Computed values

monoclinic HgCu$_2$GeTeS$_3$(010) surface (Cm) was studied in DFT-r2SCAN (remark: on (010), next to Hg and S), where its r2SCAN H$_2$(g) dissociative chemisorption barrier equals 0.871 eV and its E$_{TS}$ for H$_2$ dissociation in r2SCAN equals 0.87 eV.